Simulation summary

Task: estimate the r2SCAN result for Ac2Sc2Si2C in I4/mmm.
Answer: formation energy -0.8 eV/atom

Q: What does r2SCAN give for InSb2O4Br in P4/mmm?
A: The average electron effective mass is 0.26 mₑ.

Q: What does r2SCAN+rVV10 give for Ta3Te2S4 in P3m1?
A: The magnetization is 0.026 T and the degree of spin polarisation at the Fermi energy is -55 %.

Task: estimate the r2SCAN result for the Ti-Ta-Nb compound Ti8Ta2Nb in C2/m.
Answer: ρλ product along the least favorable axis 14.8 ×10⁻¹⁶ Ω m² and transport spin polarisation -3 %

Task: estimate the r2SCAN result for the strontium platinum silicide Sr2Pt4Si3 in I-4m2 (-3% biaxial strain in (100), no Poisson relaxation).
Answer: mean distance to the closest neighbouring atom 2.541 angstrom, distance from silicon to the closest atom in its first coordination shell 2.334 angstrom and maximum first-shell bond length around silicon 2.532 angstrom

Task: estimate the r2SCAN result for the Hf-Ti-Zn compound Hf3Ti2Zn in Cmmm.
Answer: ρλ product along the least favorable axis 68.1 ×10⁻¹⁶ Ω m²

Task: estimate the r2SCAN result for the zinc gallium sulfide ZnGa2S4 in P-42m.
Answer: number of electrons in occupied 3d states per Zn atom 10, occupied Zn 3d band centre relative to the VBM -6.06 eV, number of electrons in occupied 4s states per Ga atom 1.0, occupied Ga 4s band centre relative to the VBM -7.46 eV, number of electrons in occupied 4p states per Ga atom 1.7 and number of electrons in occupied 3p states per S atom 4.7

Q: What does r2SCAN+rVV10 give for MnBaP2Se8 in P-3?
A: The net spin moment is 0.2 μB/atom.